DFT results

Ti2Ni2InSb (I-42d)
functional: r2SCAN
hole–LO-phonon Fröhlich coupling αh: 0.285
binding energy E_pol of a hole polaron: 10 meV
mean polar LO phonon energy: 35 meV

SrGe2P2 (P42mc)
functional: r2SCAN
hole–LO-phonon Fröhlich coupling αh: 0.660
binding energy E_pol of a hole polaron: 14 meV
effective mass of the hole polaron: 0.37 m_e
mean polar LO phonon energy: 21 meV